Calculated properties

RuMgSi in I4mm / r2SCAN / reflectivity (450 nm) 49 % / reflectivity (550 nm) 45 % / reflectivity (633 nm) 52 % / reflectivity (650 nm) 53 %
ZnAgPr in Imm2 / r2SCAN / phonon-limited resistivity at 300 K along the most conductive direction (r2SCAN) 47.49 micro-ohm cm
Ta<sub>3</sub>YO<sub>9</sub> in P2<sub>1</sub>/m / HSE06 / calculated bandgap energy 4.93 eV
CuRb<sub>2</sub>I<sub>3</sub> in Pnma / r2SCAN / shear modulus of elasticity 7 GPa / elastic modulus (E) 18 GPa
NbTaC<sub>2</sub> in P4/mmm / PBEsol with spin–orbit coupling / high-energy cut-off of the phonon spectrum 84 meV
Be12Si8BAsO24 in P-43m / r2SCAN / magnetic moment 0.00 μ_B/atom
Pt<sub>2</sub>YLa in Amm2 / HISS (remark: without LO-TO splitting) / highest phonon wavenumber at q = 0 (without LO–TO splitting) 154 cm^-1
Al<sub>4</sub>W<sub>2</sub>Nb<sub>3</sub>Ti<sub>3</sub> in I4/mmm / TPSS / electronic DOS in a window of about ±0.4 eV centered on the Fermi energy 0.760 states/eV per atom
SnAgRhHf in F-43m / PBEsol / electronic DOS in a window of about ±0.2 eV centered on the Fermi energy 0.297 states/eV per atom / Fermi velocity averaged over the Fermi surface 3.159 10⁵ m/s / C<sub>11</sub> 150.2 GPa / C<sub>12</sub> 166.1 GPa / C<sub>44</sub> 62.37 GPa
VTlSbCl<sub>6</sub> in P312 / r2SCAN+U+rVV10 / energy above hull (E<sub>hull</sub>) 54 meV atom⁻¹ / ρ<sub>calc</sub> 3.70 g cm⁻³ / heat of formation with spin-orbit effects included -1.182 eV per atom
GaSiP in R3m / r2SCAN (remark: without LO-TO splitting) / highest phonon wavenumber at q = 0 (without LO–TO splitting) 509 cm^-1
Be<sub>2</sub>CuBS<sub>4</sub> in Pmn2<sub>1</sub>, (120) surface / r2SCAN+rVV10 / specific surface energy 0.75 J/m^2
VW4Se10 in R3m, at 300 K / r2SCAN+rVV10 / cutoff frequency for 50% of the phonon heat transport 74 cm^-1 / cutoff frequency for 90% of the phonon heat transport 107 cm^-1
SnKRbSe<sub>3</sub> in P-1 / r2SCAN+rVV10 / electron effective mass at 20° from [10−1] 0.38 m_0 / electron effective mass at 16° from [1−10] 0.46 m_0 / electron effective mass at 15° from [101] 0.66 m_0
MgAg (100) (Pm-3m)/TaN (10-10) (P-6m2) / r2SCAN+rVV10 / ideal work of separation 1.87 J/m^2 / shortest distance across the interface 2.13 angstrom / contact potential V<sub>c</sub> -1.98 eV
NpEr<sub>2</sub>Cs<sub>2</sub>S<sub>6</sub> in C2/m / r2SCAN+rVV10 / formation energy per atom -2.10 eV per atom